DFT results

* BeGeSb2 (space group I-42d): DFT-PBEsol lowest optical phonon at the zone centre (negative if imaginary) 65.41 cm⁻¹, mean linear thermal expansion coefficient at 300 K 5.734 10⁻⁶/K, mean Grüneisen parameter at 300 K 0.681, heat capacity at constant pressure at 300 K 88.28 J/(mol K), entropy at 298.15 K 128.20 J/(mol K)
* RbSrCO3F (space group P-6m2): DFT-PBEsol lowest optical phonon at the zone centre (negative if imaginary) 85.21 cm⁻¹, mean linear thermal expansion coefficient at 300 K 17.62 10⁻⁶/K, thermal expansion coefficient across the c axis at 300 K 21.61 10⁻⁶/K, thermal expansion coefficient along the c axis at 300 K 9.646 10⁻⁶/K, mean Grüneisen parameter at 300 K 1.360, heat capacity at constant pressure at 300 K 133.42 J/(mol K)
* CoGaSn (space group F-43m): DFT-r2SCAN lowest optical phonon at the zone centre (negative if imaginary) 153.4 cm⁻¹, mean linear thermal expansion coefficient at 300 K 12.92 10⁻⁶/K, mean Grüneisen parameter at 300 K 1.958, heat capacity at constant pressure at 300 K 74.40 J/(mol K), entropy at 298.15 K 108.60 J/(mol K)
* Cu2InScO4 (space group P2/m): DFT-PBEsol lowest optical phonon at the zone centre (negative if imaginary) 39.65 cm⁻¹, mean linear thermal expansion coefficient at 300 K 2.716 10⁻⁶/K, mean Grüneisen parameter at 300 K 0.420, heat capacity at constant pressure at 300 K 160.64 J/(mol K), entropy at 298.15 K 190.16 J/(mol K)
* AlGa3P3As (space group Pm): PET-OMAD-S (machine-learned potential) lowest optical phonon at the zone centre (negative if imaginary) 59.05 cm⁻¹, mean linear thermal expansion coefficient at 300 K 5.508 10⁻⁶/K, mean Grüneisen parameter at 300 K 0.711, heat capacity at constant pressure at 300 K 176.88 J/(mol K), entropy at 298.15 K 218.00 J/(mol K)
* Sc3GaN4 (space group Cmmm): DFT-r2SCAN lowest optical phonon at the zone centre (negative if imaginary) 90.95 cm⁻¹, mean linear thermal expansion coefficient at 300 K 10.00 10⁻⁶/K, mean Grüneisen parameter at 300 K 2.208, heat capacity at constant pressure at 300 K 155.92 J/(mol K), entropy at 298.15 K 138.40 J/(mol K)
* Y3InO (space group Pm-3m): DFT-r2SCAN lowest optical phonon at the zone centre (negative if imaginary) 113.6 cm⁻¹, mean linear thermal expansion coefficient at 300 K 11.90 10⁻⁶/K, mean Grüneisen parameter at 300 K 1.720, heat capacity at constant pressure at 300 K 120.45 J/(mol K), entropy at 298.15 K 172.40 J/(mol K)
* Ir3S8 (space group R-3): PET-OMAD-S (machine-learned potential) lowest optical phonon at the zone centre (negative if imaginary) 100.1 cm⁻¹, mean linear thermal expansion coefficient at 300 K 6.648 10⁻⁶/K, mean Grüneisen parameter at 300 K 0.970, heat capacity at constant pressure at 300 K 237.7 J/(mol K), entropy at 298.15 K 259.7 J/(mol K)